Calculated properties

## tetragonal Ti5IrZn4 in P4/mmm
r2SCAN results
reflectance at a wavelength of 450 nm: 49 %
reflectance at a wavelength of 550 nm: 52 %
reflectance at a wavelength of 633 nm: 57 %
reflectance at a wavelength of 650 nm: 57 %

## tetragonal GdPt2Si2 in P4/nmm
r2SCAN results
reflectance at a wavelength of 450 nm: 38 %
reflectance at a wavelength of 550 nm: 46 %
reflectance at a wavelength of 633 nm: 49 %
reflectance at a wavelength of 650 nm: 50 %